When Ag3PSe4 (Pmn21) is calculated with r2SCAN meta-GGA, the unit cell volume is 389.3 Å³ and the number of atoms in the cell is 16. We ran PET-OMat-S (machine-learned potential) on N4Sn3 (I-43d, cubic) and found that its cell volume V (28 atoms) is 427.3 Å³. We ran r2SCAN meta-GGA on KPtTl (F-43m, cubic) and found that its unit-cell volume (Z = 16) is 1515 Å³ and its volume per atom is 31.56 Å³. When MgHg5S6 (C2) is calculated with HSE06 hybrid DFT, the cell volume is 610.3 Å³ and the number of formula units Z is 2. We ran r2SCAN meta-GGA on FeHoSi3 (Cmmm, orthorhombic) and found that its cell volume V (Z = 4) is 330.6 Å³ and its volume per atom is 16.53 Å³. We ran PET-OMat-S (machine-learned potential) on Ag2CoSe4Sn (I-4, tetragonal) (remark: not the ground state) and found that its unit cell volume is 423.2 Å³ and its number of formula units Z is 2. When FeNi2Pt (Pmm2, orthorhombic) is calculated with SevenNet-0 (machine-learned potential), the unit cell volume is 98.72 Å³ and the number of atoms in the cell is 8. When B2InN3 (Cmc2_1, orthorhombic) is calculated with DFT (PBE), the cell volume (Z = 4) is 205.3 Å³. When NbSi6VW (Fmm2, orthorhombic) is calculated with DFT (PBEsol), the cell volume is 485.6 Å³, the number of formula units Z is 4 and the volume per atom is 13.49 Å³. We ran B3LYP on DyVO4 (I41/amd) and found that its unit cell volume is 325.9 Å³ and its number of formula units Z is 4. We ran r2SCAN meta-GGA on BrC2Cs3 (Cm, monoclinic) and found that its unit cell volume is 564.0 Å³ and its number of formula units Z is 2. We ran DFT (PBE) on S5TaV (I4mm, tetragonal) and found that its unit-cell volume is 446.3 Å³ and its number of atoms in the cell is 14.